{"formula": "monoclinic HfO2", "case": "vacancy–barium defect pair (V_O–Ba_Hf)", "xc": "PBE0", "metastable transition level above valence band (+1/0) [eV]": 1.06}
{"formula": "hexagonal La2O3", "sg": "#164", "case": "vacancy–zirconium defect pair (V_La–Zr_La)", "xc": "DFT (r2SCAN)", "remark": "the host may rearrange around Zr_La–v_La(0)", "metastable transition level above valence band (0/-1) [eV]": 1.23}
{"formula": "bixbyite Sc2O3", "case": "vacancy–silicon defect pair (V_Sc–Si_Sc)", "xc": "hybrid DFT (HSE06)", "metastable transition level above valence band (0/-1) [eV]": 2.04, "metastable transition level below conduction band (0/-1) [eV]": 3.65, "metastable transition level above valence band (-1/-2) [eV]": 1.47, "metastable transition level below conduction band (-1/-2) [eV]": 4.23, "metastable transition level above valence band (-3/-4) [eV]": 5.54, "metastable transition level below conduction band (-3/-4) [eV]": 0.16}
{"formula": "HfZrO4", "sg": "Pc", "case": "Ga on Hf's site next to Sc on Hf's site, an ordered alloy", "xc": "DFT (r2SCAN)", "remark": "Ga_Hf–Sc_Hf(-4) can rearrange into a lower defect; some electrons of Ga_Hf–Sc_Hf(-4) may be the host's own; the host may rearrange around Ga_Hf–Sc_Hf(-4)", "metastable transition level above valence band (-3/-4) [eV]": 4.48}
{"formula": "4H-SiC", "case": "hydrogen–titanium defect pair (H_i–Ti_Si)", "xc": "DFT (r2SCAN)", "metastable transition level above valence band (+1/0) [eV]": 1.85, "metastable transition level above valence band (0/-1) [eV]": 1.01}
{"formula": "cubic Y2O3", "sg": "Ia-3", "case": "Ge on Y's site next to a vacancy of Y", "xc": "hybrid DFT (HSE06)", "metastable transition level above valence band (-1/-2) [eV]": 1.53, "metastable transition level below conduction band (-1/-2) [eV]": 4.13, "metastable transition level above valence band (-2/-3) [eV]": 4.81, "metastable transition level below conduction band (-2/-3) [eV]": 0.85}
{"formula": "theta-Al2O3", "sg": "C2/m", "case": "F on O's site next to a vacancy of O", "xc": "hybrid DFT (HSE06)", "metastable transition level above valence band (+3/+2) [eV]": 3.29, "metastable transition level below conduction band (+3/+2) [eV]": 3.28, "metastable transition level above valence band (+2/+1) [eV]": 2.33, "metastable transition level below conduction band (+2/+1) [eV]": 4.23}